{"compound": "Pt3Pd", "space_group": "P63/mmc", "system": "(0001) surface, 9.3 Å film", "method": "PBEsol", "surface energy [J/m²]": 1.61}